DFT results

Compound & Symmetry & Theory & Unit-cell volume (Z = 4) [Å³] & Volume per atom [Å³] \\
\hline
Fe$_{2}$LaBaO$_{6}$ & Fm-3m, cubic & DFT (LDA) & 440.0 & 11.00 \\